Q: What does hybrid DFT (HSE06) give for N on As's site next to a vacancy of As in zinc-blende GaAs [F-43m] (remark: N_As–v_As can rearrange into a lower defect; shallow levels aren't counted)?
A: The highest stable charge state is 3 e and the lowest stable charge state q_min is -1 e.

Task: estimate the hybrid DFT (HSE06) result for a complex of a substitutional Si impurity at the Ga site and a vacant N site in wurtzite GaN [P63mc] (remark: Si_Ga–v_N(+4) may not be converged; shallow levels aren't counted).
Answer: highest stable charge state 4 e

Task: estimate the hybrid DFT (HSE06) result for interstitial Cu in α-Al2O3 [R-3c] (remark: shallow levels aren't counted).
Answer: highest stable charge state 3 e

Task: estimate the hybrid DFT (HSE06) result for a substitutional P impurity at the Te site in sphalerite-type CdTe (remark: the host may rearrange around P_Te(+1); shallow levels aren't counted).
Answer: highest stable charge state 1 e

Task: estimate the hybrid DFT (HSE06) result for a complex of a substitutional P impurity at the Se site and a substitutional Ta impurity at the W site in 2H-WSe2 (remark: shallow levels aren't counted).
Answer: highest stable charge state 0 e and lowest stable charge state q_min -2 e

Task: estimate the hybrid DFT (HSE06) result for Li on Zn's site next to Na on Zn's site in wurtzite ZnO [P63mc] (remark: shallow levels aren't counted).
Answer: highest stable charge state -1 e and lowest stable charge state q_min -2 e

Task: estimate the hybrid DFT (HSE06) result for a complex of a substitutional F impurity at the O site and a vacant O site in monoclinic ZrO2 (remark: shallow levels aren't counted).
Answer: highest stable charge state 3 e and lowest stable charge state q_min -1 e

Q: What does hybrid DFT (HSE06) give for Hf on Al's site in wurtzite AlN [P63mc] (remark: shallow levels aren't counted)?
A: The highest stable charge state is 1 e and the lowest stable charge state q_min is -1 e.